Simulation summary

When the 119Sn Mössbauer spectrum of Y2Pd3ZnSn4 in P-4m2 is calculated with r2SCAN meta-GGA, the ⟨δ⟩ relative to CaSnO3 or SnO2 is 1.66 mm/s.

When MgFeAl6Si2O12(BO3)2 in Pmc21, #26 is calculated with r2SCAN+U, the Fe 3d orbital occupancy per atom is 6.2, the centroid of the occupied Fe 3d PDOS (E_VBM = 0) is -3.17 eV, the Al 3p orbital occupancy per atom is 0.7, the centroid of the occupied Al 3p PDOS (E_VBM = 0) is -6.08 eV, the Si 3p orbital occupancy per atom is 0.9 and the centroid of the occupied Si 3p PDOS (E_VBM = 0) is -6.25 eV.

When LuY15O24 in C2 is calculated with HSE06 hybrid DFT, the computed bandgap is 5.63 eV.

We ran r2SCAN meta-GGA on Mg2HgZn2Te5 in R3m, #160 and found that its softest optical mode frequency at q = 0 (negative if unstable) is 17.87 cm-1, its average lattice thermal conductivity at 300 K is 2.416 W m⁻¹ K⁻¹, its κ_ph(300 K) perpendicular to the c axis is 3.177 W m⁻¹ K⁻¹ and its Tr(κ_L)/3 at 300 K with zero isotopic mass variance is 2.479 W m⁻¹ K⁻¹.

We ran r2SCAN meta-GGA on MoNiPt4 in P2/c, #13 and found that its heat of formation is -0.17 eV per atom.

We ran r2SCAN+U on CuCo3(PO4)4 in Pm, #6 (at T = 300 K) and found that its phonon thermal conductivity is 3.4 W m⁻¹ K⁻¹, its monoisotopic lattice thermal conductivity is 3.4 W m⁻¹ K⁻¹, its κ_ph with boundary scattering for 100 nm grains is 2.8 W m⁻¹ K⁻¹, its lattice thermal diffusivity α_L is 1.4 mm²/s, its isochoric volumetric heat capacity is 2.41 MJ/(m³ K) and its anharmonic linewidth/frequency (heat-capacity-weighted, %) is 2.1.

We ran r2SCAN meta-GGA on a randomly mixed alloy of Zr0.25Cr0.75N in Fm-3m, #225 and found that its mixing energy is 90.4 meV per atom, its interaction parameter of mixing Ω_mix is 0.964 eV per shared site, its crystallographic density D_x is 6.37 g/cc and its volume in excess of the Vegard's law prediction is 2.9 %.

When Sc2BiSbO8 in Cmmm is calculated with DFT (PBEsol), the m_e* is 0.27 m₀.

We ran r2SCAN meta-GGA on NaCuScCl5 in C2/c and found that its b-axis hole mass m_h,b is 4.9 m₀, its hole mass 4° off the bc-plane normal is 5.9 m₀ and its m_h* (4° from c) is 18 m₀.

We ran r2SCAN+U and HSE06 on mawbyite (PbFe2(AsO4)2(OH)2) and found that its electronic dielectric constant is 3.94, its ionic contribution to the dielectric constant is 14.1, its index of refraction (n) is 1.99, its birefringence is 0.098, its sub-bandgap reflectance is 0.109 and its high-frequency polarizability α_∞ is 23.4 Å³ per formula unit. Experiment gives PbFe2(AsO4)2(OH)2 (carminite, Cccm) a refractive index of 2.07 (at 589 nm, middle principal value) and a size of the birefringence of 0.01 (single crystal, at 589 nm).

When the 121Sb Mössbauer effect in PdBiSb in P4/nmm, #129 is calculated with r2SCAN+rVV10, the Sb Mössbauer isomer shift with respect to InSb is -2.55 mm/s, the Sb quadrupole interaction eQV_zz is 3.06 mm/s, the EFG tensor eigenvalue V_zz for Sb is -6.97 ×10²¹ V/m² and the Sb-site field-gradient asymmetry parameter is 0.00.

When HoPdBi in F-43m (at 600 K) is calculated with r2SCAN meta-GGA, the frequency at 50% cumulative lattice thermal conductivity for 100 nm grains is 62 cm-1 and the frequency at 90% cumulative lattice thermal conductivity for 100 nm grains is 111 cm-1.

When ZnSiAsP in I212121, #24 (at T = 600 K) is calculated with r2SCAN meta-GGA, the median MFP of heat-carrying phonons is 130 nm, the median group velocity v_g of the heat carriers is 3.1 km s⁻¹ and the κ-weighted median phonon relaxation time is 35 ps.

We ran r2SCAN meta-GGA on ScPd in Fm-3m, #225 and found that its net spin moment is 0.00 Bohr magnetons per atom.

We ran r2SCAN+rVV10 with HSE06 band edges on the interface between Y(0001) and rock salt-type ScN(001) and found that its n-type SBH is -0.49 eV.

We ran r2SCAN meta-GGA on Li3Ni4Ge4 in I-43m and found that its imaginary part of the dielectric constant due to interband transitions at 0.5 eV is 48, its imaginary part of the dielectric constant due to interband transitions at 0.75 eV is 40, its imaginary part of the dielectric constant due to interband transitions at 1 eV is 24, its imaginary part of the dielectric constant due to interband transitions at 1.25 eV is 18, its imaginary part of the dielectric constant due to interband transitions at 1.5 eV is 13 and its imaginary part of the dielectric constant due to interband transitions at 2 eV is 15.